| crystal | space group | theory | remark | result |
|---|---|---|---|---|
| AgIrRu2 | Pmmm, #47 | optB88-vdW | - | volume of the conventional unit cell 60.06 Å³; number of formula units Z 1; volume per atom 15.01 Å³ |
| InTe | Fm-3m | MS-B86bl | - | volume of the conventional unit cell (Z = 4) 240.7 Å³ |
| CaO4Ta2 | Pbcm, #57 | r2SCAN meta-GGA | - | volume of the conventional unit cell (Z = 4) 350.3 Å³ |
| C3Sc2V4Zn3 | C2/c, #15 | r2SCAN meta-GGA | - | volume of the conventional unit cell 619.2 Å³; number of atoms in the cell 48; volume per atom 12.90 Å³ |
| Ag2BeS4Ti | I-42m, #121 | r2SCAN meta-GGA | - | volume of the conventional unit cell 323.5 Å³; number of formula units Z 2; volume per atom 20.22 Å³ |
| GeO8SSe | Cm, #8 | PBEsol+D3(BJ) | - | volume of the conventional unit cell (Z = 2) 291.6 Å³; volume per atom 13.26 Å³ |
| Sb2OS2 (antimony oxysulfide) | C2/m, #12 | rev-vdW-DF2 | - | volume of the conventional unit cell (Z = 4) 436.6 Å³ |
| TiCo3Zn2 | P4/mmm | PET-OMat-S (machine-learned potential) | - | volume of the conventional unit cell (Z = 1) 73.44 Å³ |
| CsRbCr2Cl6 | P21 | r2SCAN meta-GGA | - | volume of the conventional unit cell 561.6 Å³; number of formula units Z 2 |
| Al2GaIn2N5 | F222, #22 | DFT (PBEsol) | doubtful: it relaxed to a cell whose proportions differ from the given one's by over 8% | volume of the conventional unit cell 499.6 Å³; number of atoms in the cell 40 |
| C8Sc3Zr6 | R-3, #148 | r2SCAN meta-GGA | - | volume of the conventional unit cell (hexagonal axes, 51 atoms) 713.5 Å³ |
| Al4As3InSb2 | C2, #5 | PET-OMat-S (machine-learned potential) | - | volume of the conventional unit cell 541.1 Å³; number of formula units Z 2; volume per atom 27.05 Å³ |